First-principles data

SrTaNiAs<sub>2</sub> (space group I-4m2, #119); PBEsol+DMFT; coefficient of the T-linear term in the electronic heat capacity 10.875 mJ/(mol K²)
VPd<sub>2</sub> (space group Cmcm, #63), using the VCu<sub>2</sub> cell parameters; PBEsol+DMFT; coefficient of the T-linear term in the electronic heat capacity 8.004 mJ/(mol K²)
Ni2O3 (space group R-3m), at 4.5 GPa; PBEsol+DMFT; coefficient of the T-linear term in the electronic heat capacity 6.565 mJ/(mol K²)
CoSn<sub>2</sub> (space group I4/mcm, #140); PBEsol+DMFT; coefficient of the T-linear term in the electronic heat capacity 4.980 mJ/(mol K²)
Ru<sub>4</sub>FeIr<sub>4</sub> (space group I4/mmm, #139); PBEsol+DMFT; coefficient of the T-linear term in the electronic heat capacity 31.122 mJ/(mol K²)
IrCo<sub>2</sub> (space group C2/m, #12), (100)-oriented surface, t<sub>film</sub> = 8.9 Å; PBEsol+DMFT; coefficient of the T-linear term in the electronic heat capacity 54.24 mJ/(mol K²)
LiPd2Si (space group Fm-3m); PBEsol+DMFT; coefficient of the T-linear term in the electronic heat capacity 3.404 mJ/(mol K²)
RuCo<sub>3</sub>Cu (space group R3m, #160); PBEsol+DMFT; coefficient of the T-linear term in the electronic heat capacity 39.565 mJ/(mol K²)